tetragonal MoNi2Al in No. 123 by PBEsol+DMFT -> electronic heat capacity coefficient γ 9.628 mJ/(mol K²)
Tl2Cu3AcF12 in R-3m by r2SCAN -> energy above hull 32 meV/atom, cohesive energy 4.13 eV/atom, states at Fermi level 0.04 per eV per atom, unenhanced Sommerfeld coefficient 1.8 mJ/(mol K²), density 6.52 g/cm³, formation energy with spin-orbit coupling -2.441 eV/atom
V2Ni3Ge in P63/mmc by r2SCAN -> energy above hull 34 meV/atom, cohesive energy 4.81 eV/atom, states at Fermi level 0.48 per eV per atom, unenhanced Sommerfeld coefficient 6.78 mJ/(mol K²), density 8.01 g/cm³
cubic Y3Mg3C in No. 227 by r2SCAN -> energy above hull 12 meV/atom, cohesive energy 3.81 eV/atom, states at Fermi level 0.84 per eV per atom, unenhanced Sommerfeld coefficient 13.86 mJ/(mol K²), density 3.58 g/cm³